Simulation summary

Calculations on cubic zirconium(III) nitride with r²SCAN yield a unit cell volume (Z = 4) of 96.48 Å³.